Calculated properties

In the lab, CaMn2O4 (marokite, Pbcm) shows a density of 4.64 g/cm³ (measured specific gravity). Within r²SCAN+U+rVV10, CaMn₂O₄ in P2₁/m is found to have a density of 4.73 g/cm³. Bi₂Pd₁₅Tl₃ in P4/mmm was studied in r2SCAN, where its density equals 12.99 g/cm³, its energy above competing phases equals 8 meV/atom, its cohesive energy equals 3.87 eV/atom and its states at Fermi level equals 0.44 per eV per atom. Within r²SCAN+rVV10, Ag₂BaS₄Si in I-42m is found to have a density of 4.67 g/cm³, an energy above competing phases of -25 meV/atom and a cohesive energy of 4.28 eV/atom. In the lab, BeLi2O4Si (liberite, Pc) shows a density of 2.69 g/cm³. Within r2SCAN, BeLi₂O₄Si in Pmn2₁ is found to have a density of 2.74 g/cm³, an energy above competing phases of 37 meV/atom and a cohesive energy of 5.67 eV/atom. ordered PtS₀.₇₅SeTe₀.₂₅ in P3m1 was studied in PBE+D3(BJ), where its density equals 9.239 g/cm³, its mean distance to the nearest neighbour equals 2.522 Å, its lattice constant a equals 3.554 Å, its lattice constant c equals 21.69 Å and its mean distance from Pt to its 6 nearest neighbours equals 2.538 Å. LiPt in P-6m2 was studied in r2SCAN, where its density equals 12.34 g/cm³, its cohesive energy equals 4.27 eV/atom and its states at Fermi level equals 0.28 per eV per atom. AlBr₂ClO₆ in P1 was studied in r2SCAN, where its density equals 2.99 g/cm³, its energy above competing phases equals 358 meV/atom and its cohesive energy equals 2.96 eV/atom. Within r²SCAN+rVV10, W2SBr2 in Cmcm is found to have a density of 8.02 g/cm³, an energy above competing phases of 57 meV/atom and a cohesive energy of 5.11 eV/atom. Experimentally, BiO4V (pucherite, Pbcn) has a density of 6.69 g/cm³. Within PBE, BiO₄V in Ama2 is found to have a density of 5.53 g/cm³, an energy above competing phases of 24 meV/atom and a cohesive energy of 5.36 eV/atom. Co₁₅La₂Li₂ in R-3m was studied in PBE, where its density equals 7.71 g/cm³, its energy above competing phases equals 22 meV/atom, its cohesive energy equals 4.59 eV/atom and its states at Fermi level equals 1.26 per eV per atom. Within r²SCAN+U, F₆FeLi₃ in P-31c is found to have a density of 3.07 g/cm³. In the lab, BiBrSe (Pnma) shows a density of 6.94 g/cm³ (298 K, X-ray). Within vdW-DF3-opt2, BiBrSe in Pnma is found to have a density of 6.90 g/cm³ and an energy above competing phases of -17 meV/atom.